* InGa4P2N2Sb (space group Cm): BLYP atomic volume 20.7 Å³/atom
* SrCaSn2O6 (space group Pmn21): DFT-PBEsol atomic volume 12.9 Å³/atom
* InNi2SSe2 (space group Cc, monoclinic): DFT-r2SCAN atomic volume 21.2 Å³/atom
* Ca3MnO6Zn (space group R-3c, rhombohedral): DFT-r2SCAN atomic volume 11.5 Å³/atom
* Ba2BiNbO6 (space group R-3, rhombohedral): GAM atomic volume 16.4 Å³/atom
* InMgRu (space group Amm2, orthorhombic), -3.6% (001) biaxial strain: DFT-HSE06 atomic volume 16.1 Å³/atom
* CeIIr (space group P-3m1, trigonal): r2SCAN+rVV10 atomic volume 31.0 Å³/atom
* HfThCl8 (space group I-4m2), +1% biaxial strain in the (110) plane: DFT-r2SCAN atomic volume 25.5 Å³/atom